Computed values

Formula  Functional  d_min (film–substrate) [Å]  Interface dipole (ID) [eV]
Au(100) (Fm3̄m)/K₂UO₄(001) (I4/mmm) stack  r2SCAN+rVV10  3.54  1.37
MoC(112̄0) (P6̄m2)/CaMgC₂O₆(101̄1) (R3̄) stack  r2SCAN+rVV10  2.29  1.26